crystal & space group & method & unit cell volume (Z = 2) [Å³] \\
\hline
2H-MoTe2 & P63/mmc & DFT (LDA) & 144.5 \\